Calculated properties

Compound & Symmetry & Method & Result \\
\hline
Al₅Co₂Ti₄ & No. 10 & r²SCAN & formation energy relative to the convex hull 106 meV/atom; cohesive energy 4.60 eV/atom; DOS(EF) 0.37 per eV per atom; γ_band 9.6 mJ/(mol K²); crystal density 4.39 g/cc \\
Ni₂LaSi₂ & No. 129 & r²SCAN & formation energy relative to the convex hull 0.0 meV/atom; cohesive energy 5.29 eV/atom; DOS(EF) 0.64 per eV per atom; γ_band 7.50 mJ/(mol K²); crystal density 6.45 g/cc \\
Zn₂AuSr₅ & No. 140 & r²SCAN & formation energy relative to the convex hull 28 meV/atom; cohesive energy 2.21 eV/atom; DOS(EF) 0.78 per eV per atom; γ_band 14.72 mJ/(mol K²); crystal density 4.60 g/cc; spin-orbit-corrected formation energy per atom -0.300 eV/atom \\
Ba6As2NS & P21/c & r2SCAN+rVV10 & formation energy relative to the convex hull 66 meV/atom; cohesive energy 4.04 eV/atom; DOS(EF) 0.29 per eV per atom; γ_band 6.7 mJ/(mol K²); crystal density 4.96 g/cc \\
CaLaRhPd & Amm2 & r²SCAN & formation energy relative to the convex hull 36 meV/atom; cohesive energy 4.59 eV/atom; DOS(EF) 0.17 per eV per atom; γ_band 1.64 mJ/(mol K²); crystal density 6.88 g/cc \\
Co₂ZrPa & No. 38 & r²SCAN & formation energy relative to the convex hull 1 meV/atom; cohesive energy 5.64 eV/atom; DOS(EF) 0.73 per eV per atom; γ_band 6.92 mJ/(mol K²); crystal density 10.67 g/cc; spin-orbit-corrected formation energy per atom -0.296 eV/atom \\
K3Cu2InF9 & C2/m & r2SCAN+U & formation energy relative to the convex hull 54 meV/atom; DOS(EF) 0.05 per eV per atom; γ_band 1.6 mJ/(mol K²); crystal density 4.05 g/cc \\
RhNiTe₆ & No. 148 & r²SCAN & formation energy relative to the convex hull 107 meV/atom; cohesive energy 3.12 eV/atom; DOS(EF) 0.57 per eV per atom; γ_band 10.80 mJ/(mol K²); crystal density 7.84 g/cc; spin-orbit-corrected formation energy per atom -0.159 eV/atom \\
Hg₂CuRb₃Cl₉ & No. 164 & r2SCAN+rVV10 & formation energy relative to the convex hull 39 meV/atom; cohesive energy 2.75 eV/atom; DOS(EF) 0.11 per eV per atom; γ_band 4.1 mJ/(mol K²); crystal density 4.35 g/cc; spin-orbit-corrected formation energy per atom -1.424 eV/atom \\
AlVZr & No. 38 & r²SCAN & formation energy relative to the convex hull 61 meV/atom; cohesive energy 4.98 eV/atom; DOS(EF) 0.73 per eV per atom; γ_band 5.16 mJ/(mol K²); crystal density 5.31 g/cc \\
AuPd₂V & No. 63 & r²SCAN & formation energy relative to the convex hull 0.0 meV/atom; cohesive energy 4.32 eV/atom; DOS(EF) 0.69 per eV per atom; γ_band 6.48 mJ/(mol K²); crystal density 12.49 g/cc; spin-orbit-corrected formation energy per atom -0.259 eV/atom \\
Rh₂CoSe₂ & No. 72 & r²SCAN & formation energy relative to the convex hull 153 meV/atom; cohesive energy 4.33 eV/atom; DOS(EF) 0.44 per eV per atom; γ_band 5.20 mJ/(mol K²); crystal density 9.36 g/cc \\